Computed values

orthorhombic CuFe$_{2}$S$_{3}$ | r2SCAN and HSE06 | electronic permittivity 10.5 | ionic permittivity 2.03 | refractive index 3.25 | birefringence 0.390 | reflectance below the gap 0.280 | electronic polarisability 20.0 Å³ per formula unit